| formula | space group | method | remark | result |
|---|---|---|---|---|
| MnPt₂Cu₆ | C2/m, #12 | PET-OMat-S (machine-learned potential) | not the ground state | unit cell volume 233.0 Å³; number of formula units Z 2 |
| TaPt₂SSe₅ | Cm, #8 | r2SCAN+D3(BJ) | - | volume of the unit cell (18 atoms) 393.3 Å³; volume per atom 21.85 Å³ |
| Mo₂Sb₃ | R3̄c, #167 | DFT-HSE06 | - | unit cell volume (hexagonal axes) 669.3 Å³; number of atoms in the cell 30 |
| Sr3Mn2O5 | Immm | DFT-r2SCAN | - | unit cell volume 285.5 Å³; number of formula units Z 2; volume per atom 14.28 Å³ |
| C10H9BrN4OS | P-1 | r2SCAN+rVV10 | - | volume of the conventional unit cell (52 atoms) 568.4 Å³; volume per atom 10.93 Å³ |
| ZnNi₂Ga | Fm3̄m, #225 | N12 | - | unit cell volume (Z = 4) 187.5 Å³ |
| Ba₄AgAuO₄F₂ | C2/m, #12 | DFT-PBEsol | - | cell volume V (24 atoms) 527.2 Å³; volume per atom 21.97 Å³ |
| Ba₄SrAg | P2₁/m, #11 | DFT-r2SCAN | - | cell volume 660.6 Å³; number of formula units Z 2 |
| AlGaN₂ | R3̄m, #166 | DFT-PBEsol | - | cell volume (hexagonal axes) 106.1 Å³; number of formula units Z 3 |
| Na₂ZnGe₂Se₆ | I4/mcm, #140 | SCAN | - | conventional cell volume (44 atoms) 1151 Å³ |
| Y₂ZnSi | C2/m, #12 | DFT-r2SCAN | - | unit cell volume 175.1 Å³; number of formula units Z 2 |
| CsPd₃Te₂ | P3̄m1, #164 | r2SCAN+rVV10 | - | volume of the unit cell (Z = 1) 153.4 Å³ |
| Hg₂Mg₄SSe₅ | Cm, #8 | PET-OMAD-S (machine-learned potential) | - | cell volume V (24 atoms) 633.2 Å³ |
| AlB3NP3 | Pm | GFN1-xTB (tight binding) | - | unit cell volume (Z = 1) 99.60 Å³ |
| Ni₅Cu₇ | Cmmm, #65 | DFT-r2SCAN | - | volume of the unit cell 263.8 Å³; number of atoms in the cell 24 |
| Ni8Si | I4/mmm | DFT-r2SCAN | - | volume of the unit cell 188.5 Å³; number of formula units Z 2 |